Computed values

Q: What does DFT-PBE give for YOsSi in P4/nmm?
A: The magnetic moment per atom is 0.0 μ_B/atom.

Q: What does r2SCAN+rVV10 give for MoPo3O9 in R-3?
A: The magnetic moment per atom is 0.0 μ_B/atom.